First-principles data

With PET-MAD-S 1.6 (machine-learned potential), we obtain for Na₂YAuCl₆ [No. 225] a unit-cell volume (Z = 4) of 1191 Å³ and a volume per atom of 29.78 Å³.